DFT results

## Ca3Au3Ga2 in Cmcm
r2SCAN results
unscreened plasma energy of free electrons: 3.12 eV
least unscreened plasma energy over polarisations: 2.08 eV
lowest plasmon: 11.21 eV
plasmonic quality −ε1/ε2 at 633 nm: 0.53
sunlight absorbed by an opaque piece: 36 %
daylight through a 10 nm film: 32 %

## Ir3TaTi2 in Pmma
r2SCAN results
unscreened plasma energy of free electrons: 3.97 eV
least unscreened plasma energy over polarisations: 3.27 eV
lowest plasmon: 13.60 eV
sunlight absorbed by an opaque piece: 42 %
daylight through a 10 nm film: 17 %
width of hyperbolic range: 0.00 eV